DFT results

## Heusler AlZrPd2 (Fm-3m), compare: structure
BEEF-vdW against the same structure relaxed again results
BEEF-vdW energy difference, this structure minus the lower one in its trial report: -16 meV per atom